{"formula": "trigonal InGa5P3Bi3", "sg": "P3m1", "xc": "DFT (PBEsol)", "unit cell volume [Å³]": 315.7, "number of formula units Z": 1, "volume per atom [Å³]": 26.31}
{"formula": "orthorhombic WTiMo2Se8", "sg": "Pmm2", "xc": "optB88-vdW", "unit cell volume (Z = 1) [Å³]": 260.0, "volume per atom [Å³]": 21.67}
{"formula": "In3GaAl2Sb6", "sg": "Cm", "xc": "DFT (PBEsol)", "unit cell volume (Z = 2) [Å³]": 759.2}
{"formula": "CsLi2Bi", "sg": "Pmmn", "xc": "DFT (PBEsol)", "unit cell volume (8 atoms) [Å³]": 259.7}
{"formula": "tetragonal MgBeGe2As4", "sg": "I-4", "xc": "DFT (r2SCAN)", "unit cell volume (16 atoms) [Å³]": 354.9}
{"formula": "cubic Cu2Se", "sg": "Pn-3m", "xc": "LAK", "unit cell volume [Å³]": 147.2, "number of atoms in the cell": 6, "volume per atom [Å³]": 24.53}
{"formula": "monoclinic C3H6N2S", "sg": "P21/c", "xc": "DFT-LDA", "unit cell volume [Å³]": 813.0, "number of atoms in the cell": 96}
{"formula": "rhombohedral Bi2Te3", "sg": "R-3m", "xc": "GFN1-xTB (tight binding)", "unit cell volume (hexagonal axes, 15 atoms) [Å³]": 453.4, "volume per atom [Å³]": 30.23}
{"formula": "tetragonal Zr2CrZn", "sg": "P4/mmm", "xc": "DFT (PBEsol)", "unit cell volume (Z = 1) [Å³]": 68.49}
{"formula": "half-Heusler HfPtGe", "xc": "DFT (r2SCAN)", "unit cell volume [Å³]": 231.1, "number of atoms in the cell": 12}
{"formula": "V", "sg": "Im-3m", "xc": "DFT-LDA", "unit cell volume (2 atoms) [Å³]": 25.11, "volume per atom [Å³]": 12.56}
{"formula": "cubic GaAlSn", "sg": "F-43m", "xc": "DFT (r2SCAN)", "unit cell volume [Å³]": 277.4, "number of atoms in the cell": 12}